DFT results

Ag3Cd2In (space group P-3m1); r2SCAN; volume of the conventional unit cell (6 atoms): 114.4 Å³
LaV2B6 (space group Immm); r2SCAN; unit cell volume: 180.4 Å³; number of formula units Z: 2; volume per atom: 10.02 Å³